Computed values

Cs2NaCrBr6 (#164) / r²SCAN+U+rVV10 / m*_DOS (electrons): 6.4 m_e / NC (300 K): 4e+20 cm^-3 / ΔE to next CB (same spin): 0.08 eV / hole mass: 1.8 m_e / valence-band density-of-states effective mass: 1.8 m_e / effective density of states in the valence band at 300 K: 5.9e+19 cm^-3
Sc5Sn2 (#15) / r²SCAN / density of states at the Fermi level: 0.82 per eV per atom
FeCd (#191) / r²SCAN / volumetric mass density: 7.65 g/cm^3 / formation energy ΔEcp relative to the most competing phases: 356 meV/atom / cohesion energy: 2.51 eV atom⁻¹ / density of states at the Fermi energy: 0.54 per eV per atom
NbVO4 (#12) / r²SCAN+U / specific heat at constant volume at 298 K: 0.536 J/g·K
lanthanum gallate (100) (Pnma) covered by lead titanate (110) (Pm-3m) / r²SCAN+rVV10 with HSE06 band edges / hole barrier from PbTiO3 into LaGaO3: 0.917 eV / electron barrier from LaGaO3 into PbTiO3: -1.88 eV
olivine-type Lu2ZnS4 / r²SCAN / bulk modulus: 74 GPa
TaMo2N3 (#155) / LDA (remark: doubtful: it includes the strain energy of another functional's geometry) / enthalpy of mixing ΔH_mix from the P-6m2 end members MoN and TaN: -4.500 meV/atom
Na3PdCr2Se6 (#12) / r²SCAN / energy above hull (E_hull): 44 meV/atom / cohesion energy: 3.39 eV atom⁻¹ / volumetric mass density: 4.98 g/cm^3
C7H7NO6Sr (#2) / r²SCAN+rVV10 / shear elastic modulus: 15.7 GPa / tensile modulus: 40.4 GPa / Poisson's ratio: 0.29 / volumetric mass density: 2.17 g/cm^3 / modulus of hydrostatic compression: 26.3 GPa / elastic anisotropy (universal index): 3.1
amorphous (La2O3)0.325(TiO2)0.305(ZrO2)0.212(HfO2)0.159 / r²SCAN+rVV10 (remark: a learned potential made the glass) / harmonic specific heat at 500 K: 0.436 J/g·K / harmonic specific heat at 600 K: 0.448 J/g·K
PdAg2Al6 (Immm) / r²SCAN / occupation n_4d per Pd atom: 9.3 / EF-referenced center of mass of the occupied Pd 4d partial DOS: -4.44 eV / occupation n_4d per Ag atom: 9.7 / EF-referenced center of mass of the occupied Ag 4d partial DOS: -6.36 eV / occupation n_3p per Al atom: 2.2 / EF-referenced center of mass of the occupied Al 3p partial DOS: -3.38 eV
strontium manganite (#186) / r²SCAN+U / electron mass m* in the basal (ab) plane: 5.3 m_e / conduction-band effective mass along c: 2.2 m_e
RbAsCl6 (F-43m) / r²SCAN+rVV10 / m*_DOS (electrons): 0.51 m_e / NC (300 K): 9.1e+18 cm^-3 / gap to the next-higher conduction band: 4.66 eV / hole mass: 2.2 m_e / valence-band density-of-states effective mass: 8.9 m_e / effective density of states in the valence band at 300 K: 6.7e+20 cm^-3
galena (PbS) (Fm-3m) / r²SCAN / elastic tensor component C33: 138 GPa / elastic tensor component C44: 20.5 GPa / elastic tensor component C66: 20.5 GPa; vs lab value: C44 = 24.8 GPa (galena, single crystal, 298 K)
K3Mo2O7Br (P63/mmc) / r²SCAN / root mean square atomic displacement (K, ∥ c, 298 K): 0.172 Å / root mean square atomic displacement (K, ⊥ c, 298 K): 0.169 Å / root mean square atomic displacement (Mo, ∥ c, 298 K): 0.097 Å / root mean square atomic displacement (Mo, ⊥ c, 298 K): 0.128 Å / root mean square atomic displacement (O, ∥ c, 298 K): 0.152 Å / root mean square atomic displacement (O, ⊥ c, 298 K): 0.191 Å
Ca5Si2O8(SO4) (Pnma), at 300 K / r²SCAN / frequency at 50% cumulative lattice thermal conductivity for 100 nm grains: 81 cm^-1 / frequency at 90% cumulative lattice thermal conductivity for 100 nm grains: 349 cm^-1
Cu2TeS3 (Cc), (110) surface, ending in Te over S and Cu, from the bulk band edges / r²SCAN / surface electron affinity: 4.33 eV
wurtzite boron arsenide (#186) / r²SCAN with spin–orbit coupling / intrinsic carrier concentration ni at T = 900 K: 2.7e+16 cm^-3
PrSmO2Cl2 (#99) / r²SCAN (remark: 4f levels left out) / energy above hull (E_hull): 4 meV/atom / volumetric mass density: 5.90 g/cm^3
InGaPAs (#25), -3.6% uniaxial strain along [001] / GGA-PBEsol / E(ε) − E(0): 6.468 meV/atom / uniaxial stress (tension positive): -2.224 GPa
tellurium dioxide (#26), electrons in the conduction band / r²SCAN with spin–orbit coupling / Seebeck coefficient S at T = 300 K and doping concentration 1e+18 cm⁻³: -611 uV/K / Seebeck coefficient S at T = 300 K and doping concentration 1e+19 cm⁻³: -414 uV/K / Seebeck coefficient S at T = 300 K and doping concentration 1e+20 cm⁻³: -226 uV/K / Seebeck coefficient S at T = 300 K and doping concentration 1e+21 cm⁻³: -80 uV/K
TaNi4Ga (C2/m) / r²SCAN / Re εr at 633 nm wavelength: 5.3 / ε″(633 nm): 17
InGaO3(0001) (P6_3/mmc) covered by lanthanum(0001) (P6_3/mmc) / r²SCAN+rVV10 / shortest interatomic distance across the interface: 2.27 Å / interfacial dipole: -0.884 eV
Y7Te (Cmcm) / r²SCAN / occupation n_4d per Y atom: 2.1 / EF-referenced center of mass of the occupied Y 4d partial DOS: -0.98 eV / occupation n_5s per Te atom: 1.6 / EF-referenced center of mass of the occupied Te 5s partial DOS: -12.56 eV / occupation n_5p per Te atom: 4.5 / EF-referenced center of mass of the occupied Te 5p partial DOS: -4.38 eV
Y8Ge3Te5 (#166) / r²SCAN+rVV10 / average net Bader charge per Y atom: 1.72 e / average net Bader charge per Ge atom: -2.16 e / average net Bader charge per Te atom: -1.45 e
Ti5Cu7 (#164) / EAM (force field) / average volume per atom: 14.1 Å3/atom
Ca4PdAg (#123) / r²SCAN / length of lattice vector a: 5.065 Å / unit-cell parameter c: 7.221 Å
K2PdH2F8 (#14) / r²SCAN / m*h,a: 4.2 m_e
La2Cu3AgSn4 (P-4m2) / r²SCAN / ε2 at 3 eV excluding the intraband (Drude) term: 14 / ε2 at 5 eV excluding the intraband (Drude) term: 7.6
strontium titanate (100) (Pm-3m) covered by neodymium antimonide (100) (Fm-3m) / r²SCAN+rVV10 (remark: this method failed a lab check: work of separation) / interface separation energy: 0.89 J m-2
FrCdCmSe3 (#63) / r²SCAN+rVV10 / average net Bader charge per Fr atom: 0.82 e / average net Bader charge per Cd atom: 0.66 e / average QTAIM charge on Cm: 1.77 e / average net Bader charge per Se atom: -1.08 e
Ni9Sb2As (P4/mmm) / r²SCAN / 11 component of the elastic stiffness tensor in Voigt notation: 266 GPa / 12 component of the elastic stiffness tensor in Voigt notation: 151 GPa / 13 component of the elastic stiffness tensor in Voigt notation: 148 GPa / 33 component of the elastic stiffness tensor in Voigt notation: 252 GPa / 44 component of the elastic stiffness tensor in Voigt notation: 72.1 GPa / 66 component of the elastic stiffness tensor in Voigt notation: 66.6 GPa